Calculated properties

* Ni (R-3m): PBEsol+DMFT Sommerfeld coefficient γ 23.18 mJ/(mol K²) [expt.: Ni (fcc, Fm-3m): Sommerfeld coefficient 7.28 mJ/(mol K²) (specific heat)]
* NbPt (P4/nmm): PBEsol+DMFT Sommerfeld coefficient γ 3.208 mJ/(mol K²)
* Nb3Al (P4/mmm), +1.5% shear strain between [110] and [001]: PBEsol+DMFT Sommerfeld coefficient γ 7.508 mJ/(mol K²) [expt.: unstrained Nb3Al (Pm-3n): Sommerfeld coefficient 30.128 mJ/(mol K²) (annealed at 700 C)]
* Sc2TiN3 (P-3m1): PBEsol+DMFT Sommerfeld coefficient γ 3.228 mJ/(mol K²)
* CoRhP (F-43m): PBEsol+DMFT Sommerfeld coefficient γ 3.765 mJ/(mol K²)
* VP4, film, in (001) orientation,, approximately 8 Å thick, with Sb on the outermost P sites: PBEsol+DMFT Sommerfeld coefficient γ 6.405 mJ/(mol K²)
* ZrTi4Fe5 (P4/mmm), (110) surface, 4.2 Å film: PBEsol+DMFT Sommerfeld coefficient γ 78.98 mJ/(mol K²)
* Fe2CrCSn (P4/mmm), ε_biax = -2% in the (001) plane: PBEsol+DMFT Sommerfeld coefficient γ 68.20 mJ/(mol K²)
* Co2Ag2In3Sb3 (P3m1), under an applied pressure of 8 GPa: PBEsol+DMFT Sommerfeld coefficient γ 14.01 mJ/(mol K²)
* InAgPd2Sc4 (R-3m): PBEsol+DMFT Sommerfeld coefficient γ 12.424 mJ/(mol K²)
* Fe9Al2Si (P-3m1): PBEsol+DMFT Sommerfeld coefficient γ 302.5 mJ/(mol K²)
* Al2CuRh (P4/mmm): PBEsol+DMFT Sommerfeld coefficient γ 2.856 mJ/(mol K²)
* Be5Ti (P6/mmm): PBEsol+DMFT Sommerfeld coefficient γ 6.288 mJ/(mol K²)
* Ni3C (R-3c): PBEsol+DMFT Sommerfeld coefficient γ 8.272 mJ/(mol K²)
* NiIn2SnBi (P3m1): PBEsol+DMFT Sommerfeld coefficient γ 6.430 mJ/(mol K²)
* GaNiV4 (Cmmm): PBEsol+DMFT Sommerfeld coefficient γ 12.672 mJ/(mol K²)